r2SCAN run on W₁₆Ti₁₂C₁₉ in R3m, #160 finished: unit cell volume (hexagonal axes) = 1605 Å³, number of atoms in the cell = 141, volume per atom = 11.38 Å³
PBE run on Bi₂O₂Se (bismuth oxyselenide) in I4/mmm, #139 finished: unit cell volume = 191.2 Å³, number of atoms in the cell = 10
r2SCAN+D4 run on SbO₂H in P2₁, #4 finished: unit cell volume = 103.4 Å³, number of formula units Z = 2
PBEsol run on ThSeF2 in Pmmn finished: unit cell volume = 135.4 Å³, number of atoms in the cell = 8
r2SCAN run on K₂MgMoO₁₀P₂ in P1, #1 finished: unit cell volume = 903.7 Å³, number of formula units Z = 4
BEEF-vdW run on MnP-type palladium monogermanide in Pnma, #62 finished: unit cell volume = 135.6 Å³, number of atoms in the cell = 8
PBEsol run on In₂CdGeO₆ in R3̄, #148 finished: unit cell volume (hexagonal axes, 30 atoms) = 363.3 Å³
r2SCAN run on InPbI3 in Cmcm finished: unit cell volume (Z = 4) = 836.6 Å³
r2SCAN run on In₃Pt₄La₂ in C2/m, #12 finished: unit cell volume (Z = 2) = 424.8 Å³
MACE-MPA-0 (machine-learned potential) run on Al₂TiLaO₆ in P3̄m1, #164 finished: unit cell volume (Z = 1) = 116.7 Å³
r2SCAN run on Tl4SnSe8 in R3m finished: unit cell volume (hexagonal axes) = 1146 Å³, number of atoms in the cell = 39
rev-vdW-DF2 run on GeSn4S7Se3 in P3m1 finished: unit cell volume (15 atoms) = 349.5 Å³
LDA run on Mo₂HfN₃ in P3̄m1, #164 finished: unit cell volume = 122.6 Å³, number of atoms in the cell = 12
r2SCAN run on SnInNb₄C₂ in P6̄m2, #187 finished: unit cell volume (8 atoms) = 126.8 Å³, volume per atom = 15.85 Å³
r2SCAN+rVV10 run on VRbF₆ in R3̄m, #166 finished: unit cell volume (hexagonal axes) = 357.1 Å³, number of atoms in the cell = 24, volume per atom = 14.88 Å³
PBEsol run on SnGeCSiO₈ in Imm2, #44 finished: unit cell volume = 281.7 Å³, number of formula units Z = 2, volume per atom = 11.74 Å³